Calculated properties

* tetragonal ScAg2Si2 (space group I4/mmm): optPBE-vdW volume of the unit cell (10 atoms) 179.3 Å³
* orthorhombic Cu4ZnFeGe2S8 (space group Amm2): r2SCAN volume of the unit cell (Z = 2) 590.7 Å³
* triclinic I4BrCl (space group P1): PET-OMAD-S+D3(BJ) (machine-learned potential) volume of the unit cell (12 atoms) 419.9 Å³
* Hf6Zr10Al4C13S7 (space group P3m1): r2SCAN volume of the unit cell (40 atoms) 579.6 Å³
* hexagonal Sn2S (space group P63/mmc): r2SCAN-L volume of the unit cell (Z = 2) 148.5 Å³
* orthorhombic YSc6InN8 (space group Pmm2): MACE-MPA-0 (machine-learned potential) volume of the unit cell 193.7 Å³, number of atoms in the cell 16
* monoclinic Ga2SeSTe (space group Cc): HSE06 volume of the unit cell 555.3 Å³, number of atoms in the cell 20, volume per atom 27.76 Å³
* rhombohedral Si3C (space group R3m): GFN1-xTB (tight binding) volume of the unit cell (hexagonal axes, Z = 3) 195.2 Å³, volume per atom 16.27 Å³
* tetragonal NaGa4 (space group I4/mmm): r2SCAN volume of the unit cell (Z = 2) 196.0 Å³
* monoclinic CdHgGeTe4 (space group C2): PBEsol volume of the unit cell (Z = 2) 471.1 Å³
* Heusler TaRu2Al: PET-OMat-S (machine-learned potential) volume of the unit cell (Z = 4) 236.5 Å³
* cubic LiBaH3 (barium lithium hydride) (space group Pm-3m): r2SCAN volume of the unit cell (Z = 1) 63.95 Å³
* cubic Tl2SBr6 (space group Fm-3m): LC-ωPBE volume of the unit cell 1091 Å³, number of formula units Z 4
* trigonal HfTi3MoSe10 (space group P3m1): rev-vdW-DF2 volume of the unit cell 325.7 Å³, number of formula units Z 1
* Al6PAs5 (space group Pm): GFN1-xTB (tight binding) volume of the unit cell (Z = 1) 259.0 Å³
* Sc4AlN5 (space group I4/mmm): PBEsol volume of the unit cell 214.2 Å³, number of atoms in the cell 20
* In4AlAs2Sb3 (space group Cm): PBEsol volume of the unit cell 613.8 Å³, number of formula units Z 2
* orthorhombic SnGeS4 (space group Cmmm): MACE-MPA-0 (machine-learned potential) volume of the unit cell 266.6 Å³, number of formula units Z 2
* trigonal BiSF (space group P3m1): SevenNet-l3i5+D3(BJ) (machine-learned potential) volume of the unit cell (3 atoms) 60.25 Å³
* cubic La3ScO (space group Pm-3m): PET-OMAD-S (machine-learned potential) volume of the unit cell (5 atoms) 130.7 Å³, volume per atom 26.15 Å³
* monoclinic K2ScSbTe3S (space group Pm): PBEsol volume of the unit cell 247.0 Å³, number of atoms in the cell 8
* monoclinic Cu4AgAl (space group C2/m): HSE06 volume of the unit cell (Z = 2) 160.3 Å³
* tetragonal K2ICl (space group P4/mmm): LAK volume of the unit cell 151.8 Å³, number of formula units Z 1
* cubic LiVPtZn (space group F-43m): LDA volume of the unit cell (16 atoms) 203.8 Å³, volume per atom 12.74 Å³
* Y4SbAsSe2 (space group P2/m): r2SCAN+rVV10 volume of the unit cell (8 atoms) 202.9 Å³, volume per atom 25.36 Å³
* DyNbO4 (space group C2/c): PBEsol volume of the unit cell (Z = 4) 291.2 Å³
* cubic perovskite barium metastannate: HSE06 volume of the unit cell (5 atoms) 70.05 Å³, volume per atom 14.01 Å³
* tetragonal AgIn5 (space group P4/mmm): PBEsol volume of the unit cell 141.9 Å³, number of formula units Z 1
* lepidocrocite (iron(III) oxyhydroxide) (space group Cmc21): r2SCAN+U+rVV10 volume of the unit cell 147.2 Å³, number of atoms in the cell 16, volume per atom 9.200 Å³
* tetragonal WCoSi4 (space group P4/mmm): SevenNet-l3i5 (machine-learned potential) volume of the unit cell (Z = 1) 87.03 Å³
* monoclinic Te4Sb3AsCl4 (space group Cm): SCAN+rVV10 volume of the unit cell 740.4 Å³, number of formula units Z 2
* orthorhombic Lu2ZrO5 (space group Cmcm): PET-OMat-S (machine-learned potential) volume of the unit cell (Z = 4) 480.6 Å³, volume per atom 15.02 Å³